formula & space group & case & functional & remark & ω_max(Γ) [cm^-1] \\
\hline
PrP3O9·3H2O & P-6 & - & r2SCAN meta-GGA & has imaginary modes; without LO-TO splitting & 3726 \\
Cu2CdSiSeTe3 & Cm & -3% uniaxial strain along [100], other dimensions held & PET-MAD-S 1.6 (machine-learned potential) & without LO-TO splitting & 378 \\
scheelite-type LiBiF4 & - & - & PBE0 & without LO-TO splitting & 421 \\
Na2Hg2TeSe & C2/m & - & GGA-PBEsol & without LO-TO splitting & 221 \\
LiZnBO3 & P-1 & - & r2SCAN meta-GGA & has imaginary modes; without LO-TO splitting & 1332 \\
Ba4Gd2Cd3S10 & Cmc21 & - & r²SCAN+rVV10 & without LO-TO splitting & 322 \\
Ru2Rh3Pt4 & C2/m & - & PET-MAD-S 1.6 (machine-learned potential) & without LO-TO splitting & 224 \\
Ba4CaCu3O9 & Pm-3n & - & r2SCAN meta-GGA & without LO-TO splitting & 707 \\
TaB4 & P63/mmc & - & GGA-PBEsol & without LO-TO splitting & 935 \\
Ta2PdSb3 & P-4m2 & - & GGA-PBEsol & without LO-TO splitting & 205 \\
MgZn5O6 & P-3m1 & at 3 GPa & GGA-PBEsol & without LO-TO splitting & 604 \\
Mg2ScWS3O3 & P1 & - & GGA-PBEsol & without LO-TO splitting & 886 \\